* AsHSrZn (P4/nmm): r²SCAN volume 18.9 Å³ per atom
* FLa3N4Si(100) surface (Pnma), outermost layer NF, subsurface 2 La, from the bulk band edges: HSE surface ionization energy 4.49 eV
* Ta-Cu compound Ta2Cu3 (I4/mmm): revTPSS density of states within about 0.2 eV of the Fermi level 0.837 states/eV per atom
* Ba-Pt-In-Bi compound Ba2Pt4InBi3 (P-4m2): r²SCAN+rVV10 electrons per atom (filled shells, Ba 5p) 6.0, band centre from the Fermi level (filled shells, Ba 5p) -13.63 eV, electrons per atom (filled shells, Pt 5d) 9.2, band centre from the Fermi level (filled shells, Pt 5d) -3.08 eV, electrons per atom (filled shells, In 5s) 1.4, band centre from the Fermi level (filled shells, In 5s) -5.66 eV
* CaFeP (calcium iron phosphide) (P4/nmm): r²SCAN+rVV10 states at the Fermi level per eV per atom of its element (Ca 3d) 0.085, states at the Fermi level per eV per atom of its element (Fe 3d) 0.19, states at the Fermi level per eV per atom of its element (P 3p) 0.043
* Gd2W4O15 (P21/c), (011) surface, ending in O over 2 O: r²SCAN moment within spheres of topmost atoms (Gd) 6.82 μB
* CoCrO8P2 (P2_1/m): r²SCAN+U effective density of valence states at 300 K 1.5e+20 per cm³, distance to the next valence band of its spin 0.00 eV, distance to the valence top of the other spin 0.80 eV
* Ga2SeTe2 (Cc), conduction-band electrons: HSE06 + spin-orbit coupling highest power factor over relaxation time (with a coefficient of at least 100 microvolt per K, 300 K) 19 ×10¹⁰ W/(m K² s)
* Ti3V3MoCo (R3): r²SCAN+rVV10 volume 14.2 Å³ per atom
* Y-Mn-Pd compound Y3MnPd12 (P4/mmm): r²SCAN field gradient Vzz (Mn) -0.42 ×10²¹ V/m², field gradient's asymmetry (Mn) 0.00, quadrupole coupling size (Mn) 3.38 MHz, highest NQR line (Mn) 1.01 MHz
* N2O5Zr4 (P1): r²SCAN distance to the next valence band 0.14 eV
* Ca8Ga2Ge (C2/m): r²SCAN net magnetic moment 0.17 μB per atom